| Formula | Symmetry | Theory | Remark | Result |
|---|---|---|---|---|
| tetragonal Al2CuNiRu2Ti2 | P-4m2 | DFT-PBEsol | - | cell volume V (8 atoms) 106.4 Å³; volume per atom 13.30 Å³ |
| orthorhombic NbKS3 | Amm2 | vdW-DF3-opt1 | - | unit cell volume 231.2 Å³; number of formula units Z 2 |
| trigonal CuNiAs2 | P-3m1 | DFT (LDA) | - | unit cell volume 57.63 Å³; number of formula units Z 1; volume per atom 14.41 Å³ |
| rhombohedral LiNaClBr | R3m | DFT-PBE | - | cell volume V (hexagonal axes) 264.3 Å³; number of formula units Z 3 |
| monoclinic MoWTaSi6 | Cm | DFT-PBEsol | - | conventional cell volume 246.9 Å³; number of atoms in the cell 18; volume per atom 13.72 Å³ |
| orthorhombic TiBaS3 | Cmc21 | r²SCAN+rVV10 | - | conventional cell volume (20 atoms) 457.6 Å³ |
| rhombohedral Pb2Pd3Se2 | R-3m | DFT-r2SCAN | - | cell volume V (hexagonal axes) 456.3 Å³; number of atoms in the cell 21; volume per atom 21.73 Å³ |
| rhombohedral Al7Ag2La3 | R-3m | PET-OMAD-S (machine-learned potential) | - | conventional cell volume (hexagonal axes) 737.7 Å³; number of atoms in the cell 36 |
| cubic FeMn3 | Pm-3m | PET-OMAD-S (machine-learned potential) | - | cell volume (Z = 1) 40.89 Å³; volume per atom 10.22 Å³ |
| trigonal NiCoPI | P3m1 | DFT (LDA) | - | unit cell volume 74.42 Å³; number of atoms in the cell 4; volume per atom 18.61 Å³ |
| triclinic Hg3ZnCa4As4 | P1 | PET-MAD-S 1.6+D3(BJ) (machine-learned potential) | - | unit cell volume 291.9 Å³; number of formula units Z 1 |
| NaCl-type HgSe | - | vdW-DF3-opt1 | - | unit cell volume (8 atoms) 186.6 Å³; volume per atom 23.32 Å³ |
| monoclinic Cs2H4AsPO8 | C2 | SevenNet-l3i5 (machine-learned potential) | - | cell volume V (32 atoms) 515.8 Å³ |
| monoclinic SnHf2Se6 | C2/m | r²SCAN+rVV10 | - | unit-cell volume (Z = 2) 472.7 Å³ |
| Cu6AlAg | Cmmm | PET-OMAD-S (machine-learned potential) | - | cell volume V (Z = 2) 198.3 Å³ |
| FeCoPdCu | Pmmm | EAM (force field) | doubtful: it relaxed to a cell whose proportions differ from the given one's by over 8% | unit cell volume (4 atoms) 50.10 Å³ |
| MgPd2Ag3 | P6/mmm | DFT-HSE06 | - | unit-cell volume (Z = 1) 113.5 Å³; volume per atom 18.92 Å³ |
| monoclinic Zr3Nd2N3 | C2/m | DFT-r2SCAN | - | unit cell volume 2755 Å³; number of formula units Z 20 |
| trigonal Bi2CoZr | P3m1 | DFT-r2SCAN | - | unit cell volume (Z = 2) 187.7 Å³ |
| sudburyite (PdSb) | P63/mmc | DFT-r2SCAN | - | conventional cell volume 82.52 Å³; number of formula units Z 2 |
| rhombohedral InGdSe2 | R-3m | DFT-r2SCAN | - | unit-cell volume (hexagonal axes) 350.2 Å³; number of formula units Z 3; volume per atom 29.18 Å³ |
| orthorhombic PbSrSb2O4Cl2 | Amm2 | optB86b-vdW | - | volume of the conventional unit cell 373.6 Å³; number of formula units Z 2; volume per atom 18.68 Å³ |
| cubic YNaK2F6 | - | DFT-r2SCAN | - | unit cell volume (Z = 4) 664.8 Å³ |
| monoclinic PaNa5S5 | C2/m | DFT-r2SCAN | - | cell volume V 541.9 Å³; number of atoms in the cell 22; volume per atom 24.63 Å³ |